{"formula": "TlCuSe2", "sg": "I-42d", "xc": "r2SCAN meta-GGA", "volume of the unit cell [Å³]": 411.0, "number of atoms in the cell": 16}
{"formula": "MgInGaO4", "sg": "Imma", "xc": "r2SCAN meta-GGA", "conventional cell volume [Å³]": 315.8, "number of atoms in the cell": 28, "volume per atom [Å³]": 11.28}
{"formula": "Cu2Al2SeSTe2", "sg": "C2", "xc": "HISS", "volume of the unit cell (16 atoms) [Å³]": 378.1}
{"formula": "Au2InGe", "sg": "R-3m", "xc": "r2SCAN meta-GGA", "unit cell volume (hexagonal axes, Z = 3) [Å³]": 251.4, "volume per atom [Å³]": 20.95}
{"formula": "Hf2VCo3", "sg": "R-3m", "xc": "r2SCAN meta-GGA", "unit cell volume (hexagonal axes) [Å³]": 248.6, "number of formula units Z": 3}
{"formula": "K3Rh3Te5Se", "sg": "Cm", "xc": "r2SCAN meta-GGA", "cell volume [Å³]": 654.2, "number of formula units Z": 2}
{"formula": "α-GeSe", "sg": "Pnma", "xc": "DFT-LDA", "volume of the conventional unit cell [Å³]": 174.1, "number of formula units Z": 4}
{"formula": "Mg2InH2", "sg": "I4/mmm", "xc": "DFT (PBEsol)", "volume of the conventional unit cell (10 atoms) [Å³]": 141.3}
{"formula": "ordered CdS0.75Se0.25", "sg": "Pm", "xc": "r2SCAN meta-GGA", "volume of the unit cell [Å³]": 210.4, "number of atoms in the cell": 8}
{"formula": "Ti4Ga3", "sg": "P6/mmm", "xc": "r2SCAN+D3(BJ)", "cell volume V (7 atoms) [Å³]": 106.8}
{"formula": "VBO4", "sg": "P-1", "xc": "r2SCAN meta-GGA", "unit cell volume (Z = 6) [Å³]": 426.2}
{"formula": "Ba3Sr3Te2Se4", "sg": "C2", "xc": "r2SCAN meta-GGA", "unit cell volume (24 atoms) [Å³]": 870.6}
{"formula": "W3Si5C8", "sg": "P3m1", "xc": "PET-OMAD-S (machine-learned potential)", "volume of the unit cell [Å³]": 179.5, "number of atoms in the cell": 16, "volume per atom [Å³]": 11.22}
{"formula": "Mg2CuAs2O8", "sg": "P-1", "xc": "PET-OMat-S (machine-learned potential)", "volume of the unit cell [Å³]": 163.5, "number of atoms in the cell": 13}
{"formula": "Y8GaAl2", "sg": "C2/m", "xc": "r2SCAN meta-GGA", "volume of the conventional unit cell (22 atoms) [Å³]": 618.9}
{"formula": "IrOF4", "sg": "C2/c", "xc": "HSE06+D3", "unit cell volume [Å³]": 336.0, "number of atoms in the cell": 24, "volume per atom [Å³]": 14.00}
{"formula": "TiNi5P", "sg": "P4/mmm", "xc": "mBEEF", "cell volume (Z = 1) [Å³]": 79.99}
{"formula": "CaMgZn2Cd", "sg": "I-4m2", "xc": "DFT (PBEsol)", "unit cell volume (10 atoms) [Å³]": 212.3, "volume per atom [Å³]": 21.23}
{"formula": "Ba2CuAgSb2", "sg": "P-6m2", "xc": "PET-MAD-S 1.6 (machine-learned potential)", "unit cell volume (6 atoms) [Å³]": 183.7}
{"formula": "K2CdSnBi2", "sg": "P3m1", "xc": "optB86b-vdW", "cell volume [Å³]": 239.2, "number of atoms in the cell": 6}
{"formula": "RuRh4Ga5", "sg": "P4/mmm", "xc": "HSE06 hybrid DFT", "conventional cell volume (Z = 1) [Å³]": 134.5}
{"formula": "Pb2TiCrO6", "sg": "P4/mmm", "xc": "WC", "unit-cell volume (10 atoms) [Å³]": 117.3}
{"formula": "scandium monoselenide", "sg": "P63/mmc", "xc": "SevenNet-l3i5 (machine-learned potential)", "cell volume V [Å³]": 83.68, "number of atoms in the cell": 4, "volume per atom [Å³]": 20.92}
{"formula": "AuAs3O8", "sg": "C2/m", "xc": "DFT (PBEsol)", "unit-cell volume (Z = 2) [Å³]": 349.4}
{"formula": "IrAlO4", "sg": "Cmmm", "xc": "r2SCAN meta-GGA", "unit-cell volume [Å³]": 117.9, "number of formula units Z": 2}
{"formula": "SrCaZr2O6", "sg": "I-42m", "xc": "r2SCAN meta-GGA", "cell volume V [Å³]": 271.2, "number of formula units Z": 2, "volume per atom [Å³]": 13.56}
{"formula": "MnFeGa2", "sg": "P4/mmm", "xc": "PET-OMat-S (machine-learned potential)", "conventional cell volume [Å³]": 52.47, "number of formula units Z": 1}
{"formula": "MnCoB2", "sg": "Pmma", "xc": "r2SCAN meta-GGA", "unit cell volume (8 atoms) [Å³]": 64.48}
{"formula": "La3BiO7", "sg": "Cmcm", "xc": "r2SCAN+rVV10", "volume of the conventional unit cell (Z = 4) [Å³]": 697.0}
{"formula": "elemental silicon-III", "xc": "DFT-LDA", "unit cell volume (16 atoms) [Å³]": 282.3}
{"formula": "Ti2NbSi2", "sg": "P4/mbm", "xc": "AM05", "cell volume (10 atoms) [Å³]": 150.1, "volume per atom [Å³]": 15.01}
{"formula": "LaPd2Sb2", "sg": "P4/nmm", "xc": "PET-OMat-S (machine-learned potential)", "unit-cell volume [Å³]": 232.7, "number of atoms in the cell": 10, "volume per atom [Å³]": 23.27}